Rb2LiRhBr6 (P-3m1, #164), uniaxial [11-20] strain of +3% / r2SCAN (remark: doubtful: two programs disagree under PBEsol) / shortest distance from Rb to its first shell of neighbours 3.600 Å